| formula | symmetry | functional | remark | total spin moment [μB/formula unit] |
|---|---|---|---|---|
| Ag3Hg2Al3Te8 | P-4 | r2SCAN+rVV10 | - | 0.00 |
| orthorhombic Ba₂CoO₃ | Immm, #71 | BEEF-vdW | other calculations of this phase find no net moment | 1.56 |
| CdAlSbSe | I212121 | DFT (r2SCAN) | - | 0.00 |
| Ba2Zn2Sb3As | P4mm | r2SCAN+rVV10 | - | 0.00 |
| tetragonal CsTa₂₆Nb₄S₄ | I4/mmm, #139 | DFT (r2SCAN) | - | 0.00 |
| 1T-iron(II) iodide | - | DFT-PBE | in its own antiferromagnetic order | 0.00 |
| hexagonal ZrMn₆Sn₆ | P6/mmm, #191 | optB88-vdW | other calculations of this phase find no net moment | 12.63 |
| NiAs-type manganese selenide | P6₃/mmc, #194 | r2SCANh | - | 0.00 |
| hexagonal GdAgGe | P-62m, #189 | r2SCAN0 | in its own antiferromagnetic order | 0.00 |
| rhombohedral CoCu₄ | R-3m, #166 | AM05 | - | 1.54 |
| tetragonal EuSe₂ (europium diselenide) | P4/nmm, #129 | DFT-PBEsol | - | 6.32 |
| SnGeS3 | P21/c | HSE06+D3 | - | 0.00 |
| tetragonal Sr₅Rh₂Pd₂Ge₄H₅F | I-4m2, #119 | DFT (r2SCAN) | - | 0.00 |
| Rb2Hg3Te4 | Ibam | DFT-PBE | - | 0.00 |
| Cs2UI6 | Fm-3m | LDA+U | other calculations of this phase find no net moment | 2.00 |
| trigonal W₆Re₂PtC₇ | P-3m1, #164 | DFT (r2SCAN) | - | 0.00 |